Task: estimate the r²SCAN+U result for Li3Co2O6 in Fdd2, no. 43 (remark: the magnetic order is undecided).
Answer: total magnetic moment per formula unit 1.00 μB